orthorhombic TaNi$_3$(010)/tetragonal InGaAs$_2$(100) [zincblende (110)] was studied in r2SCAN+rVV10, where its minimum atom–atom distance between film and substrate equals 2.31 angstrom and its interface dipole (ID) equals 0.160 eV.